First-principles data

Within r²SCAN, RhPt12In3 (P4/mmm) is found to have a plasma energy ħω_p of 3.29 eV, a root mean square (RMS) electron velocity on the Fermi surface of 2.86 ×10⁵ m/s, a ρλ of 14.4 ×10⁻¹⁶ Ω m², a minimum unscreened plasma frequency of 2.79 eV, a maximum Drude plasma frequency of 3.51 eV and a ρλ product along the best axis of 12.8 ×10⁻¹⁶ Ω m².

Within r²SCAN, K3TmSb2 (Ibam, no. 72) (remark: 4f moments left out) is found to have a magnetic moment per atom of 0.00 μB/atom.

Within r²SCAN, NaPb2LaSnSe5 (P1, no. 1) is found to have a volume per atom of 28.9 Å3/atom.

Ca2Pd3AgAl4 (P-4m2, no. 115) was studied in r²SCAN, where its electric field gradient Vzz at Ca equals 0.87 ×10²¹ V/m², its quadrupole asymmetry parameter for calcium equals 0.23, its magnitude of the Ca quadrupole coupling constant equals 0.855 MHz, its highest NQR transition frequency for Ca equals 0.182 MHz, its electric field gradient Vzz at Ag equals 7.65 ×10²¹ V/m² and its quadrupole asymmetry parameter for silver equals 0.00.

P63/mmc NiSb(0001) on Fm-3m CaF2(111) was studied in r²SCAN+rVV10, where its shortest interfacial contact distance equals 1.98 Å and its interface dipole potential step ΔV equals 1.80 eV.

The (110) surface of PdAuSn (I4mm) (7.5 Å film) was studied in HSE06 (remark: doubtful), where its E_vac − EF equals 4.52 eV.

LuCl3 (P63/m) (on the lattice of NpCl3) was studied in PBEsol, where its mean distance to the closest neighbouring atom equals 2.811 Å and its avg. NN distance at the Lu site (9 neighbors) equals 2.827 Å.

Within r²SCAN, Y8CoGa3 (P63mc) is found to have a calculated band gap of 0.00 eV.

A silicon dopant on a germanium site in TiCu2Ge (P4/mmm, no. 123) (with 12.5% silicon) was studied in HISS, where its density of electronic states g(E) within roughly 0.4 eV on either side of the Fermi level equals 0.250 states/eV per atom.

Within r²SCAN, V4P2N (Pbam, no. 55) is found to have a CIELAB lightness L* of 80, a CIE 1976 a* coordinate of 0.00, a color parameter b* of 5 and a colour coordinate C* (CIELAB) of 5.

Within r²SCAN, TmCuS2 (Pnma) is found to have a first moment of the normalized thulium partial phonon density of states of 104 cm^-1, a first moment of the normalized copper partial phonon density of states of 103 cm^-1 and a first moment of the normalized sulfur partial phonon density of states of 252 cm^-1.

Within r²SCAN, Sc2AlO (P63/mmc, no. 194) (remark: the crystal is unstable) is found to have a −ΔE for reaction with Mg(s) of 0.01 eV per Mg atom.

Within HSE06, a vacancy–hydrogen defect pair (v_Ge–H_i) in tetragonal GeO2 (remark: the host may rearrange around v_Ge–H_i(+1); v_Ge–H_i can rearrange into a lower defect; shallow levels aren't counted) is found to have a highest thermodynamically stable charge state of 1 e.

CaCd(OH)2Cl2 (P3m1, no. 156) was studied in r²SCAN+rVV10, where its formation energy equals -1.86 eV/atom.

Ta2Mn3Ir (R-3m) was studied in r²SCAN, where its average Bader volume of Ta equals 15.7 Å^3, its average Bader volume of Mn equals 12.1 Å^3 and its average Bader volume of Ir equals 20.8 Å^3.

TiVC2 (I41/amd, no. 141) was studied in r²SCAN, where its crystal density equals 5.38 g/cm³, its energy relative to the most stable decomposition products equals 38 meV atom⁻¹, its E_coh equals 6.90 eV/atom and its density of states at the Fermi energy equals 0.31 per eV per atom.